First-principles data

RS-DDH predicts that SiSSe in C2/m (at 2 GPa) has a theoretical smallest valence-to-conduction band gap at the same k-point of 4.034 eV.
GGA-PBEsol predicts that Cd$_4$Hg$_2$Se$_4$TeS in Cm has an arithmetic mean of the Voigt and Reuss shear moduli of 14.39 GPa, a Young's modulus (Voigt–Reuss–Hill average) of 39.39 GPa, a highest phonon frequency at q = 0 for the cell used in the calculation of 254.5 1/cm, a ΔH$_{mix}$ relative to Cd$_2$HgSe$_2$Te (Cm) and Cd$_2$HgSe$_2$S (Cm) of 4.434 meV atom⁻¹, a ν$_H$ of 0.368 and a longitudinal wave velocity of the polycrystalline aggregate of 3.287 km s⁻¹.
r2SCAN+U gives MgNi$_2$Fe$_3$Sb(PO$_4$)$_6$ in P1 a Ni 3d orbital occupancy per atom of 8.2, a centroid of the occupied Ni 3d PDOS (E$_{VBM}$ = 0) of -5.07 eV, a Fe 3d orbital occupancy per atom of 6.0, a centroid of the occupied Fe 3d PDOS (E$_{VBM}$ = 0) of -4.60 eV, a Sb 5s orbital occupancy per atom of 0.7 and a centroid of the occupied Sb 5s PDOS (E$_{VBM}$ = 0) of -12.36 eV.
r2SCAN meta-GGA gives Y$_5$Rh$_2$O$_{12}$ (yttrium rhodium oxide) in C2/m a mean atomic volume of 13.1 Å³ per atom.
SCAN predicts that Lu$_2$AlNbO$_7$ (lutetium aluminum niobium oxide) in Cm (remark: doubtful) has a harmonic average of the effective mass of holes over crystal directions of 3.279 m_0.
HSE06+SOC gives PdSnSe$_4$ (palladium tin selenide) in C2/m a smallest principal value of intrinsic σ/τ at 300 K of 0.0022 ×10¹⁸ per Ω m s, a smallest principal value of intrinsic σ/τ at 600 K of 0.15 ×10¹⁸ per Ω m s and a smallest principal value of intrinsic σ/τ at 900 K of 0.82 ×10¹⁸ per Ω m s.
r2SCAN with HSE06 band edges gives a C-for-P substitution in SrSi$_7$P$_{10}$ in P1 (1a site (0.35, 0.43, 0.25), most favorable growth conditions for the defect) a defect formation energy of the 0 charge state for E$_F$ at the valence band edge of 1.99 eV and a defect formation energy of the -1 charge state for E$_F$ at the valence band edge of 2.21 eV.
PET-OMat-S (machine-learned potential) predicts that Nb3MoCo4Si4 in Pm has a mean atomic volume of 13.3 Å³ per atom.